Q: What does AMSET without the carriers' screening of phonons (r²SCAN's bands fitted to HSE06's, with spin-orbit coupling) give for Cs2NaNi3RhTe6 in #166 (temperature: 300, bands: hse06, carriers: holes, doping: 19)?
A: The AMSET-predicted Seebeck coefficient α at nh = 10¹⁹ cm⁻³ and T = 300 K is 499 μV K⁻¹, the peak thermoelectric power factor (PF) for holes calculated with AMSET at 300 K is 31.9 μW/(cm K²), the peak thermoelectric power factor (PF) for holes along the most favorable axis calculated with AMSET at 300 K is 43.4 μW/(cm K²), the ratio of the maximum p-type power factor along the best axis to the worst-axis power factor at the same carrier concentration (AMSET, 300 K) is 4.7 and the maximum p-type thermoelectric figure of merit at 300 K (assumed κL) is 0.66.